Simulation summary

## Ba₂ScO₃F (No. 107), S(F) center
HSE results
transition level (+/−) above Ev: 1.35 eV
transition level (+/−) below Ec: 3.68 eV